Simulation summary

Within DFT (r2SCAN), Rb3Na2ReO6 (space group C2/m) is found to have a conduction-band effective mass at 7° from the c axis of 1.3 m_e, an electron effective mass at 7° from the normal to the bc plane of 2.4 m_e and an effective electron mass in the b direction of 8.0 m_e.